## C2BiO3 in C2/m
MACE-MPA-0+D3(BJ) (machine-learned potential) results
lowest zone-center optical phonon frequency (negative if imaginary): 49.53 cm-1

## Zn2SnSiSb4 in I-4
DFT (r2SCAN) results
bulk modulus K: 52 GPa

## LaIrIn4 in Cmcm
DFT (r2SCAN) results
unscreened intraband plasma energy: 4.22 eV
lowest principal unscreened plasma frequency: 3.08 eV
energy of the lowest plasmon mode: 12.22 eV
−ε′/ε″ (633 nm): 0.22
solar absorptance of an opaque sample: 38 %
luminous transmittance of a 10 nm thick film: 23 %

## CaLaMg4 in F-43m
DFT (r2SCAN) results
single-crystal elastic constant C11: 56.0 GPa
single-crystal elastic constant C12: 23.8 GPa
single-crystal elastic constant C44: 28.0 GPa

## Ca2La2NiO6(O2) in P21/c
HSEsol results
volume per atom: 12.4 Å3/atom

## Zr2SbAs in P63/mmc
DFT (r2SCAN) results
average interband dielectric loss factor ε″ over the 800–2500 nm band: 33

## SrRh2Sn2 in P4/nmm
PBEsol + SOC results
temperature coefficient of resistivity at 300 K: 0.35 % per K
volume resistivity at 77 K: 7.6 μΩ·cm
resistivity of a 8 nm nanowire along the most favorable of the three axes at 300 K: 43 μΩ·cm
current-weighted MFP at 300 K: 5.7 nm
transport relaxation time τ<sub>tr</sub> (Drude model, 300 K): 10 fs
electronic contribution to the thermal conductivity at 300 K (Wiedemann–Franz law): 20 W m⁻¹ K⁻¹

## Cu<sub>2</sub>MnSiTe<sub>4</sub> in I-42m
r2SCAN+rVV10 results
electric field gradient V<sub>zz</sub> at Cu: -0.59 ×10²¹ V/m²
asymmetry parameter η of the Cu EFG tensor: 0.02
modulus of the copper nuclear quadrupole coupling e²Qq/h: 3.14 MHz
highest Cu NQR frequency: 1.57 MHz
electric field gradient V<sub>zz</sub> at Mn: 2.30 ×10²¹ V/m²
asymmetry parameter η of the Mn EFG tensor: 0.01

## beta-Ga<sub>2</sub>O<sub>3</sub> in C2/m, S–F defect pair (S<sub>O</sub>–F<sub>O</sub>)
PBE0 results
complex binding energy for F<sub>O</sub> (q = +1) + S<sub>O</sub> (q = +2) → (F<sub>O</sub>–S<sub>O</sub>) (q = +3) (positive means attraction): -0.50 eV
complex binding energy for F<sub>O</sub> (q = +1) + S<sub>O</sub> (q = 0) → (F<sub>O</sub>–S<sub>O</sub>) (q = +1) (positive means attraction): 0.11 eV

## Gd<sub>3</sub>TiO<sub>6</sub> in Ia-3
r2SCAN+U results
remark: the magnetic order is undecided
maximum local moment m<sub>max</sub>: 6.85 μ_B
spontaneous magnetization: 0.08 T
energy advantage of parallel spin alignment over the best alternative arrangement: -6 meV per magnetic atom

## orthorhombic Na<sub>2</sub>Fe(PO<sub>4</sub>)F
r2SCAN+U results
on-site magnetic moment m_Fe: 3.44 μ_B

## In<sub>2</sub>Al<sub>2</sub>STe<sub>3</sub> in P3m1
rev-vdW-DF2 results
ΔE<sub>f</sub>: -0.39 eV atom⁻¹

## ScCoB<sub>4</sub> in Pbam
DFT (r2SCAN) results
bulk modulus K: 235 GPa

## BaAg4Al6 in P-6m2
DFT (r2SCAN) results
optical reflectivity R at 450 nm: 62 %
optical reflectivity R at 550 nm: 62 %
optical reflectivity R at 633 nm: 68 %
optical reflectivity R at 650 nm: 69 %

## monoclinic MnV<sub>2</sub>O<sub>6</sub>, (001) face, top layer O, then V, from the bulk band edges
r2SCAN+U results
surface ionization potential (IP): 5.77 eV

## RhGeTe<sub>3</sub> in R-3, Br dopant on a Te site (Br<sub>Te</sub>), under the most favorable growth conditions for the defect
r2SCAN+rVV10 with HSE06 band edges results
defect formation energy E^f for a mid-gap Fermi level: 1.47 eV

## Ta<sub>5</sub>WNb<sub>6</sub> in Immm
DFT (PBEsol) results
ΔE<sub>f</sub>: -0.01 eV atom⁻¹

## Pd<sub>3</sub>Te<sub>4</sub> in C2/m
DFT (r2SCAN) results
volume per atom: 23.6 Å3/atom

## Y<sub>3</sub>BiO<sub>7</sub> in P-1
DFT (r2SCAN) results
bulk modulus K: 151 GPa

## ScMn<sub>5</sub>Pt<sub>6</sub> in Cmmm
DFT (r2SCAN) results
DOS(E<sub>F</sub>): 0.25 per eV per atom

## Sr<sub>2</sub>ZnGa<sub>3</sub> in Fmmm
DFT (r2SCAN) results
volume-specific absorption cross-section σ<sub>abs</sub>/V of a small sphere in H₂O (400–700 nm): 23 μm²/μm³
volume-specific absorption cross-section σ<sub>abs</sub>/V of a small sphere in H₂O (700–1350 nm): 5.8 μm²/μm³

## CsLuCuSe<sub>3</sub> in P2<sub>1</sub>/m
r2SCAN+rVV10 results
resistivity × MFP, worst axis: 203 ×10⁻¹⁶ Ω m²

## RbCuGaF<sub>6</sub> in C2
hybrid DFT (HSE06) results
theoretical minimum direct energy gap: 4.77 eV

## HfPdGa<sub>2</sub> in P4/mmm
DFT (r2SCAN) results
Im ε<sub>inter</sub> at ħω = 3 eV: 15
Im ε<sub>inter</sub> at ħω = 5 eV: 9.9